First-principles data

We ran DFT-PBEsol on orthorhombic B2O4Sr in Cccm and found that its unit cell volume (Z = 4) is 297.5 Å³.

When Cu2MgSiO4 in C2/m is calculated with MACE-MPA-0+D3(BJ) (machine-learned potential), the cell volume V is 164.0 Å³ and the number of formula units Z is 2.

We ran DFT-r2SCAN on tetragonal AlBaSi in P4/nmm and found that its cell volume V (Z = 2) is 181.3 Å³.

We ran r2SCAN+rVV10 on triclinic C15H12BrNO2S in P-1 and found that its volume of the unit cell is 670.7 Å³, its number of formula units Z is 2 and its volume per atom is 10.48 Å³.

We ran DFT-PBEsol on cubic LiRuSnTa in F-43m and found that its volume of the conventional unit cell is 245.5 Å³, its number of atoms in the cell is 16 and its volume per atom is 15.34 Å³.

We ran DFT-r2SCAN on Lu2Pt2Pb in P4/mbm and found that its volume of the unit cell (Z = 2) is 213.4 Å³.

When monoclinic Al3Ba4Zn2 in C2/m is calculated with DFT-r2SCAN, the volume of the conventional unit cell (18 atoms) is 582.1 Å³.

We ran DFT-r2SCAN on hexagonal Sn3TeZr5 in P63/mcm and found that its cell volume is 406.1 Å³, its number of formula units Z is 2 and its volume per atom is 22.56 Å³.

When orthorhombic Cr2CsF6 in Imma is calculated with DFT-r2SCAN, the unit cell volume is 574.2 Å³ and the number of formula units Z is 4.

We ran rigid-ion Morse (force field) on orthorhombic CaMgO6Ti2 in Imm2 and found that its cell volume V is 216.7 Å³ and its number of formula units Z is 2.

We ran DFT-r2SCAN on monoclinic O8Pb2Ti3 in C2/m and found that its unit-cell volume is 361.1 Å³, its number of formula units Z is 2 and its volume per atom is 13.89 Å³.

When cubic AlMo in Fd-3m is calculated with vdW-DF3-opt1, the volume of the unit cell is 236.7 Å³ and the number of formula units Z is 8.

We ran DFT-r2SCAN on tetragonal F4GdK in P4/mmm and found that its cell volume (Z = 1) is 94.08 Å³.

When orthorhombic CClLaN2 in Pnma is calculated with DFT-r2SCAN, the volume of the conventional unit cell is 321.4 Å³ and the number of atoms in the cell is 20.

We ran DFT-PBEsol on rhombohedral Cl6LuRb3 in R-3 and found that its unit cell volume (hexagonal axes, 30 atoms) is 1014 Å³ and its volume per atom is 33.81 Å³.

We ran DFT-r2SCAN on monoclinic MoN3Zr2 in C2/m and found that its unit-cell volume is 270.6 Å³ and its number of formula units Z is 4.